{"formula": "Al₄ZrHf", "sg": "F-43m", "xc": "DFT (LDA)", "volume of the unit cell [Å³]": 402.6, "number of formula units Z": 4}
{"formula": "neptunium diselenide", "sg": "P4/nmm", "xc": "DFT-r2SCAN", "unit cell volume [Å³]": 144.7, "number of formula units Z": 2}
{"formula": "IrCo", "sg": "P4/mmm", "xc": "DFT-r2SCAN", "volume of the unit cell [Å³]": 25.26, "number of atoms in the cell": 2}
{"formula": "VMo₂Se₂Te₄", "sg": "P3m1", "xc": "rev-vdW-DF2", "cell volume [Å³]": 218.3, "number of formula units Z": 1}
{"formula": "PtCe", "sg": "Cmcm", "xc": "optB86b-vdW", "volume of the conventional unit cell (8 atoms) [Å³]": 185.0}
{"formula": "HgO", "sg": "P63/mmc", "xc": "r2SCAN+rVV10", "cell volume V (Z = 2) [Å³]": 55.80}
{"formula": "YPtPdIn", "sg": "F-43m", "xc": "DFT-r2SCAN", "unit cell volume [Å³]": 307.8, "number of formula units Z": 4}
{"formula": "SbO₂F", "sg": "P4₂/mmc", "xc": "DFT-PBEsol", "unit cell volume (8 atoms) [Å³]": 119.5}
{"formula": "B2 NiAl", "sg": "Pm-3m", "xc": "DFT-PBE", "unit cell volume (2 atoms) [Å³]": 24.22}
{"formula": "Ti₂SSe₃", "sg": "P-3m1", "xc": "rVV10", "unit cell volume [Å³]": 261.0, "number of formula units Z": 2}
{"formula": "AgFeCaSi₂", "sg": "I-4m2", "xc": "DFT-r2SCAN", "remark": "not the ground state; doubtful", "volume of the conventional unit cell (10 atoms) [Å³]": 177.9}
{"formula": "Ta4W3C6", "sg": "R3", "xc": "DFT-r2SCAN", "volume of the conventional unit cell (hexagonal axes, Z = 3) [Å³]": 441.5}